Computed values

Calculations on Ti₂Ru₂C₃ (titanium ruthenium carbide) (C2/m) with DFT-r2SCAN yield a unit cell volume (14 atoms) of 158.3 Å³.
Calculations on Ti₄CoNi₃Ge₄ (titanium cobalt nickel germanide) (I-42m) with DFT-r2SCAN yield a unit cell volume (24 atoms) of 333.3 Å³.
Calculations on GeTa₂O₆ (P-1) with r²SCAN+rVV10 yield a unit cell volume (Z = 4) of 456.1 Å³ and a volume per atom of 12.67 Å³.
Calculations on CaIn2ZrO6 (R32) with DFT-PBE yield a unit cell volume (hexagonal axes) of 405.0 Å³ and a number of atoms in the cell of 30.
With DFT-PBEsol, we obtain for Sc2Ga2YN5 (I-4m2) a unit cell volume (20 atoms) of 273.0 Å³.
Calculations on intermetallic Hf₂IrGa₃ (R-3m) with DFT-r2SCAN yield a unit cell volume (hexagonal axes, Z = 3) of 294.6 Å³.
Calculations on Ta₂O₅ (tantalum oxide) (Cmmm) with PET-OMat-S (machine-learned potential) yield a unit cell volume of 197.9 Å³ and a number of atoms in the cell of 14.
With PET-OMAD-S (machine-learned potential), we obtain for Cd₅HgS₅Se (Pm) a unit cell volume (Z = 2) of 608.9 Å³.